| Formula | Space group | Case | Theory | Remark | Electronic specific heat coefficient Cel/T [mJ/(mol K²)] |
|---|---|---|---|---|---|
| AgAlCo2 | Fmmm, orthorhombic | - | PBEsol+DMFT | - | 71.00 |
| Ag2CuNiO4 | P2/m, monoclinic | (001) in-plane biaxial strain of +1% | PBEsol+DMFT | - | 16.088 |
| As2LaNi | P4/nmm, tetragonal | (001) in-plane biaxial strain of +2% | PBEsol+DMFT | - | 7.172 |
| NiW2 | I4/mcm, tetragonal | - | PBEsol+DMFT | - | 8.355 |
| NiAs-type niobium monosulfide (NbS) | - | at 2.5 GPa | PBEsol+DMFT | - | 3.580 |
| B2CrW(1 1 0) | I4_1md, tetragonal | 4.3 Å slab | PBEsol+DMFT | - | 6.524 |
| As2NiTi6 | P-62m, hexagonal | - | PBEsol+DMFT | - | 22.500 |
| CoTaW2 | Fm-3m, cubic | - | PBEsol+DMFT | not the ground state | 20.700 |